DFT results

Crystal  Space group  System  Functional  Remark  Result
Ag₅VS₄F₂  Amm2  electron carriers  HSE06 + spin-orbit coupling  -  thermoelectric power (TEP) at 900 K with doping of 1e+18 per cubic centimetre -574 μV K⁻¹; thermoelectric power (TEP) at 900 K with doping of 1e+19 per cubic centimetre -484 μV K⁻¹; thermoelectric power (TEP) at 900 K with doping of 1e+20 per cubic centimetre -290 μV K⁻¹; thermoelectric power (TEP) at 900 K with doping of 1e+21 per cubic centimetre -114 μV K⁻¹
RbYS₂  R3̄m  free holes  r2SCAN + spin-orbit coupling  -  thermoelectric power (TEP) at 900 K with doping of 1e+18 per cubic centimetre 731 μV K⁻¹; thermoelectric power (TEP) at 900 K with doping of 1e+19 per cubic centimetre 533 μV K⁻¹; thermoelectric power (TEP) at 900 K with doping of 1e+20 per cubic centimetre 339 μV K⁻¹; thermoelectric power (TEP) at 900 K with doping of 1e+21 per cubic centimetre 170 μV K⁻¹
CaRh2O4  Pnma  electrons  r2SCAN + spin-orbit coupling  The undoped crystal's own electrons and holes change the coefficient by 10 μV/K or more up to 10¹⁸ per cm³ at 900 K, and the second set's often at heavier doping and lower temperature too. Those values hang on the gap, and on giving electrons and holes the same relaxation time. r2SCAN usually makes a gap too narrow. HSE06 gives these bands a gap of 2.76 eV  thermoelectric power (TEP) at 900 K with doping of 1e+18 per cubic centimetre -695 μV K⁻¹; thermoelectric power (TEP) at 900 K with doping of 1e+19 per cubic centimetre -549 μV K⁻¹; thermoelectric power (TEP) at 900 K with doping of 1e+20 per cubic centimetre -357 μV K⁻¹; thermoelectric power (TEP) at 900 K with doping of 1e+21 per cubic centimetre -191 μV K⁻¹
Ti3Ni4Sb4  I-42m  holes  HSE06 + spin-orbit coupling  -  thermoelectric power (TEP) at 900 K with doping of 1e+18 per cubic centimetre 73 μV K⁻¹; thermoelectric power (TEP) at 900 K with doping of 1e+19 per cubic centimetre 490 μV K⁻¹; thermoelectric power (TEP) at 900 K with doping of 1e+20 per cubic centimetre 367 μV K⁻¹; thermoelectric power (TEP) at 900 K with doping of 1e+21 per cubic centimetre 186 μV K⁻¹
In2O3  Pbca  holes  r2SCAN + spin-orbit coupling  The holes are so heavy that they may hop rather than move in bands, which the calculation assumes  thermoelectric power (TEP) at 900 K with doping of 1e+18 per cubic centimetre 916 μV K⁻¹; thermoelectric power (TEP) at 900 K with doping of 1e+19 per cubic centimetre 722 μV K⁻¹; thermoelectric power (TEP) at 900 K with doping of 1e+20 per cubic centimetre 524 μV K⁻¹; thermoelectric power (TEP) at 900 K with doping of 1e+21 per cubic centimetre 326 μV K⁻¹
YCuMgSe₃  P2₁/m  electron carriers  r2SCAN + spin-orbit coupling  The undoped crystal's own electrons and holes change the coefficient by 10 μV/K or more up to 10¹⁸ per cm³ at 900 K, and the second set's often at heavier doping and lower temperature too. Those values hang on the gap, and on giving electrons and holes the same relaxation time. r2SCAN usually makes a gap too narrow  thermoelectric power (TEP) at 900 K with doping of 1e+18 per cubic centimetre -510 μV K⁻¹; thermoelectric power (TEP) at 900 K with doping of 1e+19 per cubic centimetre -356 μV K⁻¹; thermoelectric power (TEP) at 900 K with doping of 1e+20 per cubic centimetre -173 μV K⁻¹
Ti₂InC  P6₃/mmc  free holes  HSE06 + spin-orbit coupling  -  thermoelectric power (TEP) at 900 K with doping of 1e+18 per cubic centimetre 16 μV K⁻¹; thermoelectric power (TEP) at 900 K with doping of 1e+19 per cubic centimetre 16 μV K⁻¹; thermoelectric power (TEP) at 900 K with doping of 1e+20 per cubic centimetre 16 μV K⁻¹; thermoelectric power (TEP) at 900 K with doping of 1e+21 per cubic centimetre 16 μV K⁻¹
α-barium hexafluorozirconate  -  free holes  r2SCAN + spin-orbit coupling  The holes are so heavy that they may hop rather than move in bands, which the calculation assumes  thermoelectric power (TEP) at 900 K with doping of 1e+18 per cubic centimetre 870 μV K⁻¹; thermoelectric power (TEP) at 900 K with doping of 1e+19 per cubic centimetre 672 μV K⁻¹; thermoelectric power (TEP) at 900 K with doping of 1e+20 per cubic centimetre 473 μV K⁻¹; thermoelectric power (TEP) at 900 K with doping of 1e+21 per cubic centimetre 275 μV K⁻¹
Ag2Zn2TeO6  C2/m  holes  r2SCAN + spin-orbit coupling  The undoped crystal's own electrons and holes change the coefficient by 10 μV/K or more up to 10¹⁸ per cm³ at 900 K, and the second set's often at heavier doping and lower temperature too. Those values hang on the gap, and on giving electrons and holes the same relaxation time. r2SCAN usually makes a gap too narrow. HSE06 gives these bands a gap of 2.12 eV  thermoelectric power (TEP) at 900 K with doping of 1e+18 per cubic centimetre 622 μV K⁻¹; thermoelectric power (TEP) at 900 K with doping of 1e+19 per cubic centimetre 544 μV K⁻¹; thermoelectric power (TEP) at 900 K with doping of 1e+20 per cubic centimetre 348 μV K⁻¹; thermoelectric power (TEP) at 900 K with doping of 1e+21 per cubic centimetre 155 μV K⁻¹
double perovskite Ba₂YSbO₆  -  electron carriers  HSE06 + spin-orbit coupling  -  thermoelectric power (TEP) at 900 K with doping of 1e+18 per cubic centimetre -556 μV K⁻¹; thermoelectric power (TEP) at 900 K with doping of 1e+19 per cubic centimetre -361 μV K⁻¹; thermoelectric power (TEP) at 900 K with doping of 1e+20 per cubic centimetre -197 μV K⁻¹; thermoelectric power (TEP) at 900 K with doping of 1e+21 per cubic centimetre -105 μV K⁻¹
NaBrO₂·3H₂O  P1̄  electron carriers  HSE06 + spin-orbit coupling  -  thermoelectric power (TEP) at 900 K with doping of 1e+18 per cubic centimetre -746 μV K⁻¹; thermoelectric power (TEP) at 900 K with doping of 1e+19 per cubic centimetre -547 μV K⁻¹; thermoelectric power (TEP) at 900 K with doping of 1e+20 per cubic centimetre -349 μV K⁻¹; thermoelectric power (TEP) at 900 K with doping of 1e+21 per cubic centimetre -157 μV K⁻¹
ordered Ba₀.₅Sr₀.₅TiO₃  P4/mmm  electron carriers  r2SCAN + spin-orbit coupling  -  thermoelectric power (TEP) at 900 K with doping of 1e+18 per cubic centimetre -761 μV K⁻¹; thermoelectric power (TEP) at 900 K with doping of 1e+19 per cubic centimetre -563 μV K⁻¹; thermoelectric power (TEP) at 900 K with doping of 1e+20 per cubic centimetre -366 μV K⁻¹; thermoelectric power (TEP) at 900 K with doping of 1e+21 per cubic centimetre -176 μV K⁻¹